Formula & Symmetry & Theory & Plasma frequency ω$_{p}$ of the free electrons [eV] \\
\hline
Nb$_{2}$Se & #12 & r2SCAN+rVV10, from the optical spectrum & 2.47 \\
L10 MnGa & - & r2SCAN+rVV10, from the optical spectrum & 3.74 \\